Calculated properties

When Li<sub>3</sub>Sr<sub>3</sub>Ni<sub>4</sub>N<sub>4</sub> in Immm is calculated with r2SCAN, the resistivity times mean free path along worst axis is 529 ×10⁻¹⁶ Ω m².

When LiDyGe in P-62m is calculated with r2SCAN, the resistivity times mean free path along worst axis is 523 ×10⁻¹⁶ Ω m².

When Ba2Ag3Au in Fmmm is calculated with r2SCAN, the resistivity times mean free path along worst axis is 35.3 ×10⁻¹⁶ Ω m².

We ran r2SCAN on Sc2PdCuIn4 in Amm2 and found that its resistivity times mean free path along worst axis is 25.9 ×10⁻¹⁶ Ω m².

When La<sub>4</sub>CSe<sub>2</sub>S in P2/m is calculated with r2SCAN+rVV10, the resistivity times mean free path along worst axis is 36.1 ×10⁻¹⁶ Ω m².

We ran r2SCAN+rVV10 on ordered Ba<sub>1.5</sub>Ca<sub>0.5</sub>Pt in C2/m and found that its resistivity times mean free path along worst axis is 59.7 ×10⁻¹⁶ Ω m².

When Y<sub>2</sub>Ru<sub>3</sub>Si in R-3m is calculated with r2SCAN, the resistivity times mean free path along worst axis is 25.1 ×10⁻¹⁶ Ω m².

We ran r2SCAN on LaMg<sub>3</sub>Pd<sub>2</sub> in C2/m and found that its resistivity times mean free path along worst axis is 23.7 ×10⁻¹⁶ Ω m².